Calculated properties

With r²SCAN, we obtain for MgScY2 in Imm2, No. 44 an electron occupation of the 4d subshell per yttrium atom of 2.3, a mean energy of the filled yttrium 4d states measured from the Fermi level of -0.92 eV, an electron occupation of the 3d subshell per scandium atom of 1.8 and a mean energy of the filled scandium 3d states measured from the Fermi level of -0.70 eV.

With r2SCAN+rVV10, we obtain for Cl6PdSn2 in P21/c, No. 14 an electron occupation of the 4d subshell per palladium atom of 8.8, an occupied Pd 4d band center relative to the valence band maximum of -1.88 eV, an electron occupation of the 5s subshell per tin atom of 1.9, an occupied Sn 5s band center relative to the valence band maximum of -4.50 eV, an electron occupation of the 5p subshell per tin atom of 1.3 and an electron occupation of the 3p subshell per chlorine atom of 5.4.

With r²SCAN, we obtain for SrPr2Sc2O7 in I4/mmm an electron occupation of the 5d subshell per praseodymium atom of 1.2, an occupied Pr 5d band center relative to the valence band maximum of -2.02 eV, an electron occupation of the 3d subshell per scandium atom of 1.3, an occupied Sc 3d band center relative to the valence band maximum of -2.41 eV, an electron occupation of the 2p subshell per oxygen atom of 5.0 and an occupied O 2p band center relative to the valence band maximum of -1.62 eV.

With r2SCAN+rVV10, we obtain for BiPd2Te2 in P63/mmc, No. 194 an electron occupation of the 6s subshell per bismuth atom of 1.8, a mean energy of the filled bismuth 6s states measured from the Fermi level of -11.18 eV, an electron occupation of the 6p subshell per bismuth atom of 3.0, a mean energy of the filled bismuth 6p states measured from the Fermi level of -3.60 eV, an electron occupation of the 4d subshell per palladium atom of 9.3 and a mean energy of the filled palladium 4d states measured from the Fermi level of -3.34 eV.

With r2SCAN+rVV10, we obtain for BaOSrTe in P4/nmm, No. 129 an electron occupation of the 5p subshell per barium atom of 5.9, an occupied Ba 5p band center relative to the valence band maximum of -11.96 eV, an electron occupation of the 2p subshell per oxygen atom of 5.4, an occupied O 2p band center relative to the valence band maximum of -1.51 eV, an electron occupation of the 5s subshell per tellurium atom of 1.8 and an occupied Te 5s band center relative to the valence band maximum of -9.31 eV.

With r²SCAN, we obtain for Sc4SbAsSe2 in P2/m an electron occupation of the 4s subshell per arsenic atom of 1.6, a mean energy of the filled arsenic 4s states measured from the Fermi level of -11.64 eV, an electron occupation of the 4p subshell per arsenic atom of 4.1, a mean energy of the filled arsenic 4p states measured from the Fermi level of -3.45 eV, an electron occupation of the 4p subshell per selenium atom of 4.8 and a mean energy of the filled selenium 4p states measured from the Fermi level of -4.93 eV.

Calculations on Co2Fe3Ga3 in R3m, No. 160 with r²SCAN yield an electron occupation of the 4p subshell per gallium atom of 2.6 and a mean energy of the filled gallium 4p states measured from the Fermi level of -4.27 eV.

With r²SCAN, we obtain for Al3AuGe2Y3 in P-62m, No. 189 an electron occupation of the 4s subshell per germanium atom of 1.3, a mean energy of the filled germanium 4s states measured from the Fermi level of -9.20 eV, an electron occupation of the 4p subshell per germanium atom of 3.0 and a mean energy of the filled germanium 4p states measured from the Fermi level of -3.16 eV.

With r2SCAN+rVV10, we obtain for C7H14O6P2 in C2/c, No. 15 an electron occupation of the 2p subshell per oxygen atom of 4.8 and an occupied O 2p band center relative to the valence band maximum of -2.71 eV.

With r²SCAN, we obtain for NiP2Ti in P4/nmm, No. 129 an electron occupation of the 3d subshell per titanium atom of 3.1, a mean energy of the filled titanium 3d states measured from the Fermi level of -2.70 eV, an electron occupation of the 3d subshell per nickel atom of 8.9, a mean energy of the filled nickel 3d states measured from the Fermi level of -2.58 eV, an electron occupation of the 3p subshell per phosphorus atom of 3.6 and a mean energy of the filled phosphorus 3p states measured from the Fermi level of -5.01 eV.

With r²SCAN, we obtain for Au2La3Zn in Cmmm, No. 65 an electron occupation of the 3d subshell per zinc atom of 9.9 and a mean energy of the filled zinc 3d states measured from the Fermi level of -7.20 eV.

Calculations on F6InSc in R-3, No. 148 with r²SCAN yield an electron occupation of the 3d subshell per scandium atom of 1.0, an occupied Sc 3d band center relative to the valence band maximum of -1.70 eV, an electron occupation of the 5s subshell per indium atom of 0.4, an occupied In 5s band center relative to the valence band maximum of -3.90 eV, an electron occupation of the 5p subshell per indium atom of 0.5 and an occupied In 5p band center relative to the valence band maximum of -2.23 eV.

With r²SCAN, we obtain for GeRh5Sc2 in Pbam, No. 55 an electron occupation of the 3d subshell per scandium atom of 1.8, a mean energy of the filled scandium 3d states measured from the Fermi level of -2.53 eV, an electron occupation of the 4d subshell per rhodium atom of 8.4, a mean energy of the filled rhodium 4d states measured from the Fermi level of -2.44 eV, an electron occupation of the 4s subshell per germanium atom of 1.3 and a mean energy of the filled germanium 4s states measured from the Fermi level of -9.55 eV.

With r2SCAN+rVV10, we obtain for C2H9AsN4O4S in P-1 an electron occupation of the 4p subshell per arsenic atom of 1.2, an occupied As 4p band center relative to the valence band maximum of -5.76 eV, an electron occupation of the 2p subshell per oxygen atom of 5.0, an occupied O 2p band center relative to the valence band maximum of -3.56 eV, an electron occupation of the 2p subshell per nitrogen atom of 3.9 and an occupied N 2p band center relative to the valence band maximum of -5.67 eV.

With r2SCAN+rVV10, we obtain for Ba2HgO2At2 in C2/m an electron occupation of the 6p subshell per astatine atom of 5.7 and an occupied At 6p band center relative to the valence band maximum of -1.24 eV.

Calculations on C13H11Br2NO3S2 in P-1, No. 2 with r2SCAN+rVV10 yield an electron occupation of the 2p subshell per nitrogen atom of 3.6, an occupied N 2p band center relative to the valence band maximum of -6.86 eV, an electron occupation of the 3p subshell per sulfur atom of 4.0, an occupied S 3p band center relative to the valence band maximum of -2.66 eV, an electron occupation of the 4p subshell per bromine atom of 5.0 and an occupied Br 4p band center relative to the valence band maximum of -2.71 eV.

With r2SCAN+rVV10, we obtain for C11H9ClN2 in P-1 an electron occupation of the 2p subshell per carbon atom of 2.8, an occupied C 2p band center relative to the valence band maximum of -5.56 eV, an electron occupation of the 1s subshell per hydrogen atom of 0.7, an occupied H 1s band center relative to the valence band maximum of -6.72 eV, an electron occupation of the 2p subshell per nitrogen atom of 3.7 and an occupied N 2p band center relative to the valence band maximum of -5.23 eV.

Calculations on AgCl6KMg2 in C2/c, No. 15 with r2SCAN+rVV10 yield an electron occupation of the 3p subshell per potassium atom of 6.0, an occupied K 3p band center relative to the valence band maximum of -11.74 eV, an electron occupation of the 4d subshell per silver atom of 9.9, an occupied Ag 4d band center relative to the valence band maximum of -1.51 eV, an electron occupation of the 3p subshell per chlorine atom of 5.7 and an occupied Cl 3p band center relative to the valence band maximum of -2.33 eV.

With r2SCAN+rVV10, we obtain for stannite Ag2SnTe4Zn an electron occupation of the 4d subshell per silver atom of 9.9, a mean energy of the filled silver 4d states measured from the Fermi level of -4.14 eV, an electron occupation of the 3d subshell per zinc atom of 10, a mean energy of the filled zinc 3d states measured from the Fermi level of -7.39 eV, an electron occupation of the 5s subshell per tin atom of 1.4 and a mean energy of the filled tin 5s states measured from the Fermi level of -8.40 eV.

Calculations on O3V2 in P1, No. 1 with r2SCAN+U yield an electron occupation of the 3d subshell per vanadium atom of 3.1, an occupied V 3d band center relative to the valence band maximum of -2.61 eV, an electron occupation of the 2p subshell per oxygen atom of 5.0 and an occupied O 2p band center relative to the valence band maximum of -4.73 eV.

With r²SCAN, we obtain for PtSc4Se2S in P2/m an electron occupation of the 5d subshell per platinum atom of 8.9, a mean energy of the filled platinum 5d states measured from the Fermi level of -3.91 eV, an electron occupation of the 3d subshell per scandium atom of 1.9, a mean energy of the filled scandium 3d states measured from the Fermi level of -2.94 eV, an electron occupation of the 4p subshell per selenium atom of 4.8 and a mean energy of the filled selenium 4p states measured from the Fermi level of -4.63 eV.

With r2SCAN+U, we obtain for K2Co3(SO4)3(OH)2·2H2O in Cmc21, No. 36 an electron occupation of the 3p subshell per sulfur atom of 1.2, an occupied S 3p band center relative to the valence band maximum of -6.96 eV, an electron occupation of the 2p subshell per oxygen atom of 5.0 and an occupied O 2p band center relative to the valence band maximum of -3.86 eV.

With r²SCAN, we obtain for Ge5La5Pt2 in C2/m, No. 12 an electron occupation of the 5d subshell per lanthanum atom of 2.0, a mean energy of the filled lanthanum 5d states measured from the Fermi level of -2.34 eV, an electron occupation of the 4f subshell per lanthanum atom of 0.2, a mean energy of the filled lanthanum 4f states measured from the Fermi level of -1.50 eV, an electron occupation of the 5d subshell per platinum atom of 8.9 and a mean energy of the filled platinum 5d states measured from the Fermi level of -3.47 eV.

Calculations on BiBr6HgK in P312, No. 149 with r2SCAN+rVV10 yield an electron occupation of the 3p subshell per potassium atom of 6.0, an occupied K 3p band center relative to the valence band maximum of -11.94 eV, an electron occupation of the 6s subshell per bismuth atom of 2.0, an occupied Bi 6s band center relative to the valence band maximum of -9.14 eV, an electron occupation of the 6p subshell per bismuth atom of 2.0 and an electron occupation of the 5d subshell per mercury atom of 10.

With r²SCAN, we obtain for GaLaNiRhSb in P4/nmm, No. 129 an electron occupation of the 5d subshell per lanthanum atom of 2.2, a mean energy of the filled lanthanum 5d states measured from the Fermi level of -2.51 eV, an electron occupation of the 4f subshell per lanthanum atom of 0.2, a mean energy of the filled lanthanum 4f states measured from the Fermi level of -1.76 eV, an electron occupation of the 3d subshell per nickel atom of 9.0 and a mean energy of the filled nickel 3d states measured from the Fermi level of -1.55 eV.

With r²SCAN, we obtain for Ag2Hf3In3 in Immm, No. 71 an electron occupation of the 5d subshell per hafnium atom of 3.1, a mean energy of the filled hafnium 5d states measured from the Fermi level of -1.91 eV, an electron occupation of the 4d subshell per silver atom of 9.7, a mean energy of the filled silver 4d states measured from the Fermi level of -5.64 eV, an electron occupation of the 5s subshell per indium atom of 1.1 and a mean energy of the filled indium 5s states measured from the Fermi level of -6.43 eV.

Calculations on AgLa6Sn in I4/mmm, No. 139 with r²SCAN yield an electron occupation of the 5s subshell per tin atom of 1.3, a mean energy of the filled tin 5s states measured from the Fermi level of -7.31 eV, an electron occupation of the 5p subshell per tin atom of 2.7 and a mean energy of the filled tin 5p states measured from the Fermi level of -2.04 eV.

Calculations on Ba3KO6Ta in R-3c, No. 167 with r²SCAN yield an electron occupation of the 3p subshell per potassium atom of 6.0, an occupied K 3p band center relative to the valence band maximum of -11.97 eV, an electron occupation of the 5p subshell per barium atom of 5.9, an occupied Ba 5p band center relative to the valence band maximum of -10.66 eV, an electron occupation of the 5d subshell per tantalum atom of 2.4 and an occupied Ta 5d band center relative to the valence band maximum of -2.69 eV.

Calculations on Au2GeTe2 in P21/c with r2SCAN+rVV10 yield an electron occupation of the 5s subshell per tellurium atom of 1.8, an occupied Te 5s band center relative to the valence band maximum of -11.63 eV, an electron occupation of the 5p subshell per tellurium atom of 4.3 and an occupied Te 5p band center relative to the valence band maximum of -3.18 eV.

With r²SCAN, we obtain for C15 Ni2Pu an electron occupation of the 6d subshell per plutonium atom of 2.7, a mean energy of the filled plutonium 6d states measured from the Fermi level of -2.99 eV, an electron occupation of the 5f subshell per plutonium atom of 5.4, a mean energy of the filled plutonium 5f states measured from the Fermi level of -1.17 eV, an electron occupation of the 3d subshell per nickel atom of 8.8 and a mean energy of the filled nickel 3d states measured from the Fermi level of -1.97 eV.

Calculations on C8H14N4S in P-1, No. 2 with r2SCAN+rVV10 yield an electron occupation of the 2p subshell per carbon atom of 2.8, an occupied C 2p band center relative to the valence band maximum of -5.14 eV, an electron occupation of the 1s subshell per hydrogen atom of 0.7, an occupied H 1s band center relative to the valence band maximum of -5.27 eV, an electron occupation of the 2p subshell per nitrogen atom of 3.3 and an occupied N 2p band center relative to the valence band maximum of -5.42 eV.

With r²SCAN, we obtain for AsPtTm in P63/mmc, No. 194 an electron occupation of the 4p subshell per arsenic atom of 3.8 and a mean energy of the filled arsenic 4p states measured from the Fermi level of -4.07 eV.